r²SCAN run on Ba7Pd2Ag2 (Imm2) finished: conventional cell volume (Z = 2) = 879.3 Å³
r²SCAN run on Hf8Fe11Co4Zn (C2/m) finished: cell volume V (48 atoms) = 690.7 Å³
rev-vdW-DF2 run on monoclinic WV2S6 (C2/m) finished: unit cell volume (Z = 2) = 315.0 Å³
r²SCAN run on rhombohedral Li2SiWO6 (R3) finished: cell volume (hexagonal axes) = 290.2 Å³, number of atoms in the cell = 30
PBE run on C40 TaSi2 (P6222) finished: unit cell volume = 131.9 Å³, number of formula units Z = 3, volume per atom = 14.66 Å³
PBEsol run on tetragonal IrNiSi (P42/mmc) finished: unit cell volume (6 atoms) = 80.66 Å³
r²SCAN run on NaSc4As2Te3 (P63/mmc) finished: unit cell volume = 490.4 Å³, number of formula units Z = 2
PBEsol run on orthorhombic Fe2CoPt3 (Cmmm) finished: conventional cell volume = 318.9 Å³, number of formula units Z = 4, volume per atom = 13.29 Å³
PET-MAD-S 1.6 (machine-learned potential) run on hexagonal CsScTe2 (P63/mmc) finished: cell volume (8 atoms) = 288.3 Å³
PBE+D3(BJ) run on SO6I2 (C2/c) finished: unit cell volume = 598.9 Å³, number of formula units Z = 4
CHGNet 0.3.0 (machine-learned potential) run on orthorhombic CuInAl (Amm2) (remark: doubtful: it relaxed to a cell whose proportions differ from the given one's by over 8%) finished: conventional cell volume (24 atoms) = 421.6 Å³
r2SCAN+rVV10 run on orthorhombic SmInS3 (Pmc21) finished: unit cell volume = 230.3 Å³, number of atoms in the cell = 10, volume per atom = 23.03 Å³